Calculated properties

We ran r²SCAN on antifluorite Be₂Si and found that its cell volume V is 147.5 Å³, its number of formula units Z is 4 and its volume per atom is 12.29 Å³.
We ran GGA-PBE on GaIn₃As₄ [Amm2, orthorhombic] and found that its cell volume V is 450.4 Å³ and its number of formula units Z is 2.
We ran r²SCAN on PdIrCo₂ [P4/mmm, tetragonal] and found that its cell volume V (4 atoms) is 52.60 Å³.
We ran vdW-DF3-opt1 on MoN [P6₃/mmc, hexagonal] and found that its cell volume V is 79.38 Å³ and its number of atoms in the cell is 8.
When SnBa₄S₅ [I4/m, tetragonal] is calculated with r²SCAN+rVV10, the cell volume V is 620.8 Å³ and the number of formula units Z is 2.
We ran r²SCAN+rVV10 on Ga₂Se₂S [Imm2, orthorhombic] and found that its cell volume V (10 atoms) is 236.8 Å³ and its volume per atom is 23.68 Å³.
We ran GGA-PBEsol on K₆CTe [C2/m, monoclinic] (remark: doubtful) and found that its cell volume V (16 atoms) is 725.8 Å³.
We ran HSE06 on InBa₂PO₆ [Fm3̄m, cubic] and found that its cell volume V is 489.2 Å³, its number of formula units Z is 4 and its volume per atom is 12.23 Å³.